KPdF4 (space group Cmcm) / r2SCAN meta-GGA / field gradient Vzz (K): 1.68 ×10²¹ V/m² / field gradient's asymmetry (K): 0.37 / quadrupole coupling size (K): 2.44 MHz / highest NQR line (K): 1.25 MHz
Co₂GaAl (space group No. 123) / r2SCAN meta-GGA / field gradient Vzz (Co): -1.25 ×10²¹ V/m² / field gradient's asymmetry (Co): 0.00 / quadrupole coupling size (Co): 12.7 MHz / highest NQR line (Co): 2.72 MHz / field gradient Vzz (Ga): -0.45 ×10²¹ V/m² / field gradient's asymmetry (Ga): 0.00
Y₄In₂CN (space group No. 164) / r2SCAN meta-GGA / field gradient Vzz (In): -32.7 ×10²¹ V/m² / field gradient's asymmetry (In): 0.00 / quadrupole coupling size (In): 611 MHz / highest NQR line (In): 102 MHz / field gradient Vzz (C): 0.57 ×10²¹ V/m² / field gradient's asymmetry (C): 0.00
SrPd₉Ga₃ (space group No. 12) / r2SCAN meta-GGA / field gradient Vzz (Sr): -1.28 ×10²¹ V/m² / field gradient's asymmetry (Sr): 0.15 / quadrupole coupling size (Sr): 9.43 MHz / highest NQR line (Sr): 1.57 MHz
LaZn₂Al₅ (space group No. 71) / r2SCAN meta-GGA / field gradient Vzz (La): -3.49 ×10²¹ V/m² / field gradient's asymmetry (La): 0.96 / quadrupole coupling size (La): 17.4 MHz / highest NQR line (La): 3.36 MHz / field gradient Vzz (Zn): 0.69 ×10²¹ V/m² / field gradient's asymmetry (Zn): 0.47
KCu(HSeO3)2Cl (space group P2/c) / r2SCAN+U / field gradient Vzz (Se): -38.5 ×10²¹ V/m² / field gradient's asymmetry (Se): 0.28 / field gradient Vzz (Cl): 4.56 ×10²¹ V/m² / field gradient's asymmetry (Cl): 0.54 / quadrupole coupling size (Cl): 9.00 MHz / highest NQR line (Cl): 4.72 MHz
HgGeSe (space group No. 31) / r2SCAN+rVV10 / field gradient Vzz (Ge): -6.63 ×10²¹ V/m² / field gradient's asymmetry (Ge): 0.54 / quadrupole coupling size (Ge): 31.4 MHz / highest NQR line (Ge): 5.11 MHz / field gradient Vzz (Se): -7.52 ×10²¹ V/m² / field gradient's asymmetry (Se): 0.84
PbSe₃ (space group No. 11) / r2SCAN+rVV10 / field gradient Vzz (Pb): 7.02 ×10²¹ V/m² / field gradient's asymmetry (Pb): 0.43
W₂MoTe₂S₄ (space group No. 156) / r2SCAN+rVV10 / field gradient Vzz (Mo): -0.73 ×10²¹ V/m² / field gradient's asymmetry (Mo): 0.00 / quadrupole coupling size (Mo): 0.387 MHz / highest NQR line (Mo): 0.116 MHz
Ce2YNi2Si2 (space group R-3m) / r2SCAN meta-GGA / field gradient Vzz (Y): -3.41 ×10²¹ V/m² / field gradient's asymmetry (Y): 0.00 / field gradient Vzz (Ni): 4.56 ×10²¹ V/m² / field gradient's asymmetry (Ni): 0.00 / quadrupole coupling size (Ni): 17.9 MHz / highest NQR line (Ni): 8.93 MHz
Ti₅GaSb₂ (space group No. 140) / r2SCAN meta-GGA / field gradient Vzz (Ga): 4.49 ×10²¹ V/m² / field gradient's asymmetry (Ga): 0.00 / quadrupole coupling size (Ga): 18.6 MHz / highest NQR line (Ga): 9.28 MHz / field gradient Vzz (Sb): 12.8 ×10²¹ V/m² / field gradient's asymmetry (Sb): 0.72
V6W5Cr (space group Immm) / r2SCAN meta-GGA / field gradient Vzz (Cr): -0.15 ×10²¹ V/m² / field gradient's asymmetry (Cr): 0.44 / quadrupole coupling size (Cr): 0.538 MHz / highest NQR line (Cr): 0.277 MHz
LiSrRuF₆ (space group No. 149) / r2SCAN meta-GGA / field gradient Vzz (Li): -0.01 ×10²¹ V/m² / field gradient's asymmetry (Li): 0.00 / quadrupole coupling size (Li): 0.0099 MHz / highest NQR line (Li): 0.005 MHz / field gradient Vzz (Sr): -4.90 ×10²¹ V/m² / field gradient's asymmetry (Sr): 0.00
BaCe₂ZnS₅ (space group No. 140) / r2SCAN meta-GGA / field gradient Vzz (Ba): -3.63 ×10²¹ V/m² / field gradient's asymmetry (Ba): 0.09 / quadrupole coupling size (Ba): 20.7 MHz / highest NQR line (Ba): 10.4 MHz / field gradient Vzz (Zn): -2.83 ×10²¹ V/m² / field gradient's asymmetry (Zn): 0.04
AgTeSeCl (space group No. 14) / r2SCAN+rVV10 / field gradient Vzz (Cl): -7.68 ×10²¹ V/m² / field gradient's asymmetry (Cl): 0.55 / quadrupole coupling size (Cl): 15.2 MHz / highest NQR line (Cl): 7.96 MHz
CaCu₂AgAs₂ (space group No. 164) / r2SCAN meta-GGA / field gradient Vzz (Ca): 0.30 ×10²¹ V/m² / field gradient's asymmetry (Ca): 0.00 / quadrupole coupling size (Ca): 0.300 MHz / highest NQR line (Ca): 0.064 MHz / field gradient Vzz (Cu): 2.37 ×10²¹ V/m² / field gradient's asymmetry (Cu): 0.00
SrCaBi₄ (space group No. 6) / r2SCAN+rVV10 / field gradient Vzz (Sr): 1.19 ×10²¹ V/m² / field gradient's asymmetry (Sr): 0.18 / quadrupole coupling size (Sr): 8.81 MHz / highest NQR line (Sr): 1.46 MHz / field gradient Vzz (Ca): 0.14 ×10²¹ V/m² / field gradient's asymmetry (Ca): 0.01
La₈Mg (space group No. 139) / r2SCAN meta-GGA / field gradient Vzz (Mg): 0.25 ×10²¹ V/m² / field gradient's asymmetry (Mg): 0.00 / quadrupole coupling size (Mg): 1.19 MHz / highest NQR line (Mg): 0.358 MHz
FeNi₃Cu₄ (space group No. 12) / r2SCAN meta-GGA / field gradient Vzz (Fe): 3.91 ×10²¹ V/m² / field gradient's asymmetry (Fe): 0.95
NH₄B₃O₅ (space group No. 15) / r2SCAN meta-GGA / field gradient Vzz (N): 0.97 ×10²¹ V/m² / field gradient's asymmetry (N): 0.63 / quadrupole coupling size (N): 0.478 MHz / highest NQR line (N): 0.434 MHz
CaMg₃Pd₂ (space group No. 191) / r2SCAN meta-GGA / field gradient Vzz (Ca): 2.84 ×10²¹ V/m² / field gradient's asymmetry (Ca): 0.00 / quadrupole coupling size (Ca): 2.80 MHz / highest NQR line (Ca): 0.601 MHz / field gradient Vzz (Mg): 2.24 ×10²¹ V/m² / field gradient's asymmetry (Mg): 0.02
LaGa₂ (space group No. 191) / r2SCAN meta-GGA / field gradient Vzz (La): 3.88 ×10²¹ V/m² / field gradient's asymmetry (La): 0.00 / quadrupole coupling size (La): 19.3 MHz / highest NQR line (La): 4.14 MHz / field gradient Vzz (Ga): -0.21 ×10²¹ V/m² / field gradient's asymmetry (Ga): 0.00
CsNiRhBr₆ (space group No. 149) / r2SCAN+U+rVV10 / field gradient Vzz (Cs): -8.36 ×10²¹ V/m² / field gradient's asymmetry (Cs): 0.00 / quadrupole coupling size (Cs): 0.693 MHz / highest NQR line (Cs): 0.149 MHz / field gradient Vzz (Ni): 0.50 ×10²¹ V/m² / field gradient's asymmetry (Ni): 0.00
LiBi2PaO6 (space group P21/c) / r2SCAN meta-GGA / field gradient Vzz (Li): -0.39 ×10²¹ V/m² / field gradient's asymmetry (Li): 0.71 / quadrupole coupling size (Li): 0.375 MHz / highest NQR line (Li): 0.203 MHz / field gradient Vzz (Bi): -46.7 ×10²¹ V/m² / field gradient's asymmetry (Bi): 0.53
Sc₆GaAl (space group No. 123) / r2SCAN meta-GGA / field gradient Vzz (Ga): 0.23 ×10²¹ V/m² / field gradient's asymmetry (Ga): 0.00 / quadrupole coupling size (Ga): 0.959 MHz / highest NQR line (Ga): 0.480 MHz / field gradient Vzz (Al): -0.09 ×10²¹ V/m² / field gradient's asymmetry (Al): 0.00
UReB₄ (space group No. 65) / r2SCAN meta-GGA / field gradient Vzz (Re): 6.31 ×10²¹ V/m² / field gradient's asymmetry (Re): 0.45 / quadrupole coupling size (Re): 296 MHz / highest NQR line (Re): 85.6 MHz
Ga₄SbAs₃ (space group No. 215) / r2SCAN+rVV10 / field gradient Vzz (Ga): -0.98 ×10²¹ V/m² / field gradient's asymmetry (Ga): 0.00 / quadrupole coupling size (Ga): 4.06 MHz / highest NQR line (Ga): 2.03 MHz / field gradient Vzz (Sb): 0.00 ×10²¹ V/m² / field gradient Vzz (As): 2.59 ×10²¹ V/m²
C₁₀H₁₂N₄O₅S₂Zn (space group No. 15) / r2SCAN+rVV10 / field gradient Vzz (Zn): -5.23 ×10²¹ V/m² / field gradient's asymmetry (Zn): 0.35 / quadrupole coupling size (Zn): 15.4 MHz / highest NQR line (Zn): 4.52 MHz / field gradient Vzz (S): 17.9 ×10²¹ V/m² / field gradient's asymmetry (S): 0.83
NbFe₄Co (space group No. 216) / r2SCAN meta-GGA / field gradient Vzz (Nb): 0.00 ×10²¹ V/m² / field gradient Vzz (Fe): -5.93 ×10²¹ V/m² / field gradient's asymmetry (Fe): 0.00 / field gradient Vzz (Co): 0.00 ×10²¹ V/m²
Sc₅MgAu₆ (space group No. 71) / r2SCAN meta-GGA / field gradient Vzz (Mg): -0.29 ×10²¹ V/m² / field gradient's asymmetry (Mg): 0.42 / quadrupole coupling size (Mg): 1.41 MHz / highest NQR line (Mg): 0.411 MHz
Ca₆PtSb₂ (space group No. 189) / r2SCAN+rVV10 / field gradient Vzz (Sb): -0.44 ×10²¹ V/m² / field gradient's asymmetry (Sb): 0.00 / quadrupole coupling size (Sb): 5.83 MHz / highest NQR line (Sb): 1.75 MHz
Ca₄CdO₅ (space group No. 12) / r2SCAN meta-GGA / field gradient Vzz (Cd): -0.152 ×10²¹ V/m² / field gradient's asymmetry (Cd): 0.14